Simulation summary

Q: What does r2SCAN give for Se 3d in ordered Cd₀.₇₅Zn₀.₂₅Se [P-43m] (reference: 2H-NbSe2, in space group 194)?
A: The binding energy relative to the valence band maximum is 53.16 eV, the chemical shift of the core level is 0.06 eV, the initial-state contribution to the core-level shift is -0.61 eV and the screening contribution to ΔE_B is 0.67 eV.

In the lab, AgAlS2 (I-42d) shows a density of 3.94 g/cm³ (chalcopyrite).
Task: estimate the r²SCAN+rVV10 result for chalcopyrite AgAlS₂.
Answer: ρ 3.94 g/cm^3, formation energy ΔE_cp relative to the most competing phases -61 meV per atom and cohesive energy (E_coh) 4.17 eV atom⁻¹

Task: estimate the HSE06 result for the Ta_Hf-N_O associate in baddeleyite-type HfO₂.
Answer: metastable trap level E_t − E_v (4+/3+) 0.83 eV, metastable trap depth E_c − E_t (4+/3+) 4.86 eV, metastable trap level E_t − E_v (3+/2+) 1.51 eV, metastable trap depth E_c − E_t (3+/2+) 4.18 eV, metastable trap level E_t − E_v (2+/+) 1.48 eV and metastable trap depth E_c − E_t (2+/+) 4.20 eV

Q: What does r²SCAN+U give for F₆ScW [R-3]?
A: The Sc c-axis RMS displacement at 298 K is 0.083 Å, the u_rms of Sc perpendicular to c at 298 K is 0.090 Å, the W c-axis RMS displacement at 298 K is 0.078 Å, the u_rms of W perpendicular to c at 298 K is 0.085 Å, the F c-axis RMS displacement at 298 K is 0.135 Å and the u_rms of F perpendicular to c at 298 K is 0.130 Å.

Q: What does r2SCAN give for a neutral Ge vacancy in Mn3GeC [I4/mcm] (Ge-rich)?
A: The formation energy is 1.92 eV.

Task: estimate the r2SCAN result for N₄NiTi₆ (001) [I4/mmm] (remark: on (001), O next to Ti, H to N).
Answer: r2SCAN energy of H₂O fragments coadsorbed on neighboring sites -0.33 eV

Task: estimate the PBEsol result for CuHg₃Ti₄ [I4/mmm].
Answer: density of states N(E) averaged over approximately E_F ± 0.4 eV 1.159 states/eV per atom, spin polarisation in the vicinity of the Fermi level -5.19 %, highest Γ-point phonon frequency of the simulation cell 256.1 1/cm, largest local spin magnetic moment μ_spin 0.344 Bohr magnetons and mixing energy relative to TiHg and TiCu in the P4/mmm structure 35.96 meV per atom

Task: estimate the PBEsol result for CrLaRh₆ [P4/mmm].
Answer: cell volume per atom 14.9 Å³ per atom